First-principles data

At the revTPSS level, BaSb3 in P21/c, #14 shows a median optical transition energy E_med of 1.867 eV.
According to r²SCAN+rVV10, a neutral Si vacancy (site 5 of 5) in Ge8Si5C3 in Cm (48-atom cell, from the pure elements) has an E_f of 2.57 eV.
At the r²SCAN+rVV10 level, Rb4LaCe3S8 in R-3m (at 600 K) shows a frequency ω at which the normalized cumulative κL reaches 50% of 48 1/cm and a frequency ω at which the normalized cumulative κL reaches 90% of 99 1/cm.
At the DFT-r2SCAN level, the CuAlTeO6(100) surface in P42nm, #102 (terminated by 3 O over CuAlTe, pattern: 2 of 2 that end so) shows an energy of filled surface states above the top of the valence band of 0.26 eV, an energy of the lowest unoccupied surface state below the CBM of 0.17 eV and an isotropic surface stress f (tensile positive) of 2.5 N/m.